DFT results

When the lithium vanadium oxide LiV2O4 in Fd-3m is calculated with GGA-PBEsol, the unit cell volume (Z = 8) is 537.6 Å³.
When LaMnS3 in Pnma is calculated with r²SCAN, the volume of the conventional unit cell (Z = 4) is 406.2 Å³.
When HfZr3Si8 in P-1 is calculated with GGA-PBEsol, the unit cell volume is 388.8 Å³ and the number of atoms in the cell is 24.
We ran SCAN on FO2V in P1 and found that its volume of the conventional unit cell (32 atoms) is 370.2 Å³.
When intermetallic Ti5Rh4Pd in P4/mmm is calculated with r²SCAN+D3(BJ), the volume of the conventional unit cell is 146.4 Å³, the number of formula units Z is 1 and the volume per atom is 14.64 Å³.
We ran SevenNet-l3i5 (machine-learned potential) on the thorium palladium silicide ThPd2Si2 in I4/mmm and found that its conventional cell volume is 180.6 Å³, its number of formula units Z is 2 and its volume per atom is 18.06 Å³.
When intermetallic CaY2Cu6 in P6/mmm is calculated with GGA-PBEsol, the conventional cell volume (Z = 1) is 161.3 Å³ and the volume per atom is 17.92 Å³.
When NO3WY in Cc is calculated with r²SCAN+rVV10, the volume of the unit cell is 296.9 Å³ and the number of formula units Z is 4.
We ran GGA-PBEsol on GeSn6C in Pm and found that its volume of the unit cell (8 atoms) is 221.6 Å³.
When intermetallic Ag2Cu2Al in I4mm is calculated with PET-OMAD-S (machine-learned potential), the volume of the conventional unit cell is 141.1 Å³, the number of atoms in the cell is 10 and the volume per atom is 14.11 Å³.
We ran PET-OMat-S (machine-learned potential) on ordered AlAs0.625Sb0.375 in Cm and found that its unit cell volume is 830.4 Å³ and its number of atoms in the cell is 32.
When the nickel titanium silicide Ni4TiSi3 in R3 is calculated with RPBE, the unit cell volume (hexagonal axes) is 296.6 Å³ and the number of atoms in the cell is 24.
When BiSbSeTe2 in Imm2 is calculated with PET-OMAD-S (machine-learned potential), the unit cell volume is 594.9 Å³ and the number of formula units Z is 4.
We ran r²SCAN on the palladium iridium selenide Pd2IrSe2 in Ibam and found that its cell volume V is 345.0 Å³ and its number of atoms in the cell is 20.
We ran BEEF-vdW on YPdCdGe2 in I-4m2 and found that its unit cell volume (Z = 2) is 202.2 Å³ and its volume per atom is 20.22 Å³.
We ran PBE+D3(BJ) on Bi2AlGaO6 in R3 and found that its unit cell volume (hexagonal axes, 30 atoms) is 349.1 Å³.
We ran PET-OMat-S (machine-learned potential) on the gallium aluminum bismuth antimonide Ga3Al2Bi2Sb3 in C2 and found that its volume of the conventional unit cell is 629.6 Å³ and its number of formula units Z is 2.
We ran r²SCAN+U+rVV10 on the thallium manganese bromide TlMnBr3 in Cmcm and found that its unit cell volume (20 atoms) is 564.4 Å³.
When TaIr2In in P4/mmm is calculated with r²SCAN, the cell volume (4 atoms) is 66.85 Å³.
We ran r²SCAN on PaAl2 in P63/mmc and found that its volume of the conventional unit cell (12 atoms) is 234.1 Å³.
When the magnesium cadmium mercury sulfide MgCdHgS3 in C2221 is calculated with PBEsol+D3(BJ), the volume of the conventional unit cell is 569.7 Å³, the number of formula units Z is 4 and the volume per atom is 23.74 Å³.
When MgO6Sb2 in P42/mnm is calculated with PET-OMat-S (machine-learned potential), the unit cell volume (18 atoms) is 210.0 Å³.
We ran r²SCAN+rVV10 on the scandium gallium nitride Sc4GaN5 in Immm and found that its conventional cell volume is 219.1 Å³ and its number of formula units Z is 2.
When LaYRu4P4 in C2/m is calculated with GGA-PBE, the cell volume is 328.5 Å³, the number of atoms in the cell is 20 and the volume per atom is 16.43 Å³.